NiSn2F6 in C2/c by r2SCAN+U → distance to the next valence band of its spin 0.06 eV